Calculated properties

When Li2PaBr6 (P-31c) is calculated with r2SCAN+rVV10, the net magnetization is 0.1 Bohr magnetons per atom.
We ran r2SCAN meta-GGA on cubic perovskite NpBaO3 and found that its net magnetization is 0.0 Bohr magnetons per atom.
When ZrFeF7 (Fddd) is calculated with r2SCAN+U+rVV10, the net magnetization is 0.0 Bohr magnetons per atom.
We ran r2SCAN meta-GGA on Zn2Pd8Rh (C2/m) and found that its net magnetization is 0.1 Bohr magnetons per atom.